r2SCAN predicts that Fe₂Rh (Cmcm) has a volume per atom of 13 Å³/atom. r2SCAN gives SrCoZr₂N₄ (Cmcm) an EFG tensor eigenvalue Vzz for Sr of -4.69 ×10²¹ V/m², an asymmetry parameter of the electric field gradient at Sr of 0.07, a Sr quadrupolar coupling constant CQ (absolute value) of 34.6 MHz, a highest Sr NQR frequency of 5.76 MHz, an EFG tensor eigenvalue Vzz for Co of 3.13 ×10²¹ V/m² and an asymmetry parameter of the electric field gradient at Co of 0.93. r2SCAN gives Sr₁₂Au₆In (Im-3) an EFG tensor eigenvalue Vzz for Sr of 2.98 ×10²¹ V/m², an asymmetry parameter of the electric field gradient at Sr of 0.85, a Sr quadrupolar coupling constant CQ (absolute value) of 22.0 MHz, a highest Sr NQR frequency of 3.44 MHz and an EFG tensor eigenvalue Vzz for In of 0.00 ×10²¹ V/m². r2SCAN and r2SCAN+rVV10 predicts that Cu₂HgSiTe₃S (Cm) has a static relative permittivity of 16. r2SCAN gives TiV₂Ru₅B₂ (P4/mbm) an EFG tensor eigenvalue Vzz for Ti of -1.21 ×10²¹ V/m², an asymmetry parameter of the electric field gradient at Ti of 0.03, a Ti quadrupolar coupling constant CQ (absolute value) of 7.23 MHz, a highest Ti NQR frequency of 1.55 MHz, an EFG tensor eigenvalue Vzz for V of 1.88 ×10²¹ V/m² and an asymmetry parameter of the electric field gradient at V of 0.44. r2SCAN with HSE06 band edges gives Cl on O's site in 2H-CuScO2 (P63/mmc) (remark: further charges may be stable) a zero-phonon line for hole capture in charge state -1 of 2.60 eV, a Franck–Condon relaxation energy on hole trapping by the -1 charge state of 0.83 eV, a mean phonon energy of the q → q + 1 hole-capture transition with q = -1 of 47 meV, a crossing-point barrier for nonradiative multiphonon hole capture by the center in charge state -1 of 0.94 eV, a luminescence peak if a centre of charge -1 captures a hole radiatively of 1.77 eV and a luminescence band width at room temperature for capture of a hole by the defect with charge -1 of 0.55 eV. r2SCAN gives Pd₁₄AgSn (P4/mmm) an average Bader charge of Pd of -0.08 e, an average Bader charge of Ag of 0.15 e and an average Bader charge of Sn of 0.93 e. r2SCAN predicts that LaBi₂TaO₇ (Imma) has an elastic stiffness constant C44 of 92.9 GPa, an elastic stiffness constant C55 of 46.8 GPa and an elastic stiffness constant C66 of 68.9 GPa. r2SCAN predicts that Ca₂RuZn₆ (P-3m1) has an absorption cross section per particle volume (C_abs/V) for a small sphere immersed in water, 400 to 700 nm of 15 μm²/μm³ and an absorption cross section per particle volume (C_abs/V) for a small sphere immersed in water, 700 to 1350 nm of 4.0 μm²/μm³. r2SCAN gives Hf₅Mn₄In (P4/mmm) (remark: metallic, and in good metals electrons carry most of the heat) a B/G of 2.01, a longitudinal sound velocity vL of 4.14 km/s, a shear-wave speed cs of 2.27 km/s, a Debye velocity of 2.53 km/s, a θ_Debye of 288 K and a minimum phonon thermal conductivity of 0.71 W/mK. r2SCAN predicts that Ti₃Ni₂Pd₂As₄ (Pm) has a 3d-projected electron count per Ti site in the occupied bands of 2.9, a centroid of the occupied Ti 3d PDOS (EF = 0) of -2.33 eV, a 3d-projected electron count per Ni site in the occupied bands of 8.9, a centroid of the occupied Ni 3d PDOS (EF = 0) of -2.45 eV, a 4d-projected electron count per Pd site in the occupied bands of 9.2 and a centroid of the occupied Pd 4d PDOS (EF = 0) of -3.82 eV. PBEsol predicts that K₂AlGaSe₄ (C2) (C2 order with 33% unlike pairs) has an E_form of -1.0 eV per atom.